1. hexagonal Y3CoIn3Si2 in P-62m: DFT (r2SCAN) net moment per formula unit 0.00 μB
2. monoclinic V3Al3Bi2Sb in C2: AM05 (remark: another spin order may be lower) net moment per formula unit 1.29 μB
3. triclinic Bi3InTa4O16 in P1: hybrid DFT (HSE06) net moment per formula unit 0.00 μB
4. rhombohedral K3Mn2O8 in R-3m: DFT (r2SCAN) (remark: the magnetic order is undecided) net moment per formula unit 1.00 μB
5. tetragonal LuTiAl2O6 in P4/mmm: PBEsol+U (remark: another spin order may be lower) net moment per formula unit 1.0 μB
6. HfIrCoAl in I-4m2: HISS (remark: another spin order may be lower) net moment per formula unit 1.0 μB
7. cubic PbFeO3 in Pm-3m: DFT (r2SCAN) net moment per formula unit 3.98 μB
8. hexagonal YPt2Sn in P63/mmc: DFT (r2SCAN) net moment per formula unit 0.00 μB
9. tetragonal ScPtGa5 in P4/mmm: DFT (r2SCAN) net moment per formula unit 0.00 μB
10. cubic Al(N3)3 in Pm-3m: DFT (r2SCAN) net moment per formula unit 0.00 μB
11. Ba3NiO5 in I4/mcm: DFT (r2SCAN) net moment per formula unit 4.00 μB
12. rhombohedral RuInF6 in R-3m: optPBE-vdW (remark: not the ground state) net moment per formula unit 2.99 μB